Within r2SCAN+U, CdFeF5 (C2/c, monoclinic) is found to have a Fe–F nearest-neighbor distance of 1.89 Å and a Cd–F nearest-neighbor distance of 2.15 Å.